{"compound": "PbS₃", "space_group": "#11", "system": "conduction electrons", "method": "HSE06 + spin-orbit coupling", "highest power factor over relaxation time (300 K) [×10¹⁰ W/(m K² s)]": 5.2, "highest power factor over relaxation time (600 K) [×10¹⁰ W/(m K² s)]": 14, "highest power factor over relaxation time (900 K) [×10¹⁰ W/(m K² s)]": 22}